First-principles data

According to PBEsol, Ga2NP in R3m, no. 160 has a C33 of 249.9 GPa, a C44 of 54.14 GPa, an isotropic Poisson ratio (VRH) of 0.282, an empirical Vickers hardness estimate of 8.591 GPa, a longitudinal sound speed in the polycrystalline material of 6.166 km s⁻¹ and a v_t (polycrystal) of 3.399 km s⁻¹.